Calculated properties

According to rigid-ion Morse (force field), TiZrCa2O6 (No. 87) has a unit-cell volume of 245.6 Å³, a number of formula units Z of 2 and a volume per atom of 12.28 Å³.
At the PBEsol level, In2Pd2Sc (No. 164) shows a unit-cell volume of 97.22 Å³ and a number of atoms in the cell of 5.
According to mBEEF, Y2Ge (No. 166) has a unit-cell volume (hexagonal axes, 9 atoms) of 276.6 Å³.
According to PET-OMat-S (machine-learned potential), Cs2Rb2PCl (No. 166) has a unit-cell volume (hexagonal axes) of 876.6 Å³ and a number of atoms in the cell of 18.
At the PET-OMat-S (machine-learned potential) level, Pt3PdSi2 (Cm) (remark: doubtful) shows a unit-cell volume of 188.2 Å³, a number of atoms in the cell of 12 and a volume per atom of 15.69 Å³.
At the MACE-MPA-0 (machine-learned potential) level, Al2CoCu (P4/mmm) shows a unit-cell volume of 49.09 Å³, a number of formula units Z of 1 and a volume per atom of 12.27 Å³.
At the PET-OMat-S+D3(BJ) (machine-learned potential) level, GaGeSe (No. 12) shows a unit-cell volume (Z = 4) of 291.3 Å³.
According to PBE+U, Na4Fe3O6 (C2/m) has a unit-cell volume (Z = 2) of 381.4 Å³.
According to r2SCAN, Pt2Al3 (I4/mmm) has a unit-cell volume of 147.3 Å³ and a number of formula units Z of 2.
At the PBEsol level, ZnTe (No. 181) shows a unit-cell volume of 150.9 Å³, a number of formula units Z of 3 and a volume per atom of 25.15 Å³.
According to r2SCAN, InGaAsSb (No. 156) has a unit-cell volume of 344.8 Å³ and a number of atoms in the cell of 12.
According to PBEsol, In5N2P2As (No. 160) has a unit-cell volume (hexagonal axes) of 649.2 Å³ and a number of formula units Z of 3.
According to BLYP, Mg2SrAs2 (No. 164) has a unit-cell volume (Z = 1) of 131.9 Å³ and a volume per atom of 26.38 Å³.
According to r²SCAN+rVV10, NiFeTe (No. 164) has a unit-cell volume of 106.7 Å³, a number of atoms in the cell of 6 and a volume per atom of 17.78 Å³.
According to r2SCAN, ZnHf5B8 (No. 187) has a unit-cell volume of 157.8 Å³, a number of atoms in the cell of 14 and a volume per atom of 11.27 Å³.
According to r2SCAN, GaY2Li3N4 (No. 164) has a unit-cell volume (20 atoms) of 228.4 Å³.
According to MACE-MPA-0 (machine-learned potential), AgLiSiO3 (No. 25) has a unit-cell volume of 159.3 Å³ and a number of atoms in the cell of 12.
According to r2SCAN, Pd2Ca7Sr (No. 99) has a unit-cell volume (10 atoms) of 375.2 Å³ and a volume per atom of 37.52 Å³.
At the PET-OMat-S (machine-learned potential) level, Ni3Pd2PtMn2 (No. 25) shows a unit-cell volume of 105.9 Å³ and a number of formula units Z of 1.
According to r2SCAN, Zr5Mg2O12 (No. 2) has a unit-cell volume (Z = 2) of 444.6 Å³ and a volume per atom of 11.70 Å³.
According to PBE, hexagonal close-packed K has a unit-cell volume of 147.3 Å³, a number of atoms in the cell of 2 and a volume per atom of 73.67 Å³.
At the PET-OMat-S+D3(BJ) (machine-learned potential) level, MgZn3Cd2S2Se4 (Cm) shows a unit-cell volume (Z = 2) of 573.7 Å³.
At the PBEsol level, Bi2GaIn (No. 115) shows a unit-cell volume (4 atoms) of 109.7 Å³.
At the r2SCAN level, Pd2CaBaO5 (No. 63) shows a unit-cell volume of 513.7 Å³ and a number of atoms in the cell of 36.